DFT results

PNF2 (Cmc21), substitutional Si impurity at the P site by the study of a defect in DD-RSH-CAM (with r²SCAN+rVV10's lattice and size correction) => defect's donor level by DD-RSH-CAM, below the conduction-band bottom 8.92 eV, defect's acceptor level by DD-RSH-CAM, above the valence-band top 3.66 eV, defect's deepest level by DD-RSH-CAM, from the nearer band edge 3.66 eV
zincite (ZnO), Cu at an interstitial site by a hydrogen-like model (on r²SCAN's band mass) (remark: a hydrogen-like estimate) => defect's donor level by DD-RSH-CAM, below the conduction-band bottom 0.03 eV
Cu3PSe2S2 (Pmn21), H at an interstitial site by the study of a defect in DD-RSH-CAM (with r²SCAN's lattice and size correction) => defect's donor level by DD-RSH-CAM, below the conduction-band bottom 1.19 eV, defect's acceptor level by DD-RSH-CAM, above the valence-band top 1.06 eV, defect's deepest level by DD-RSH-CAM, from the nearer band edge 1.06 eV, formation energy of interstitial H⁺ at the valence-band top, from H2 gas, by DD-RSH-CAM 1.01 eV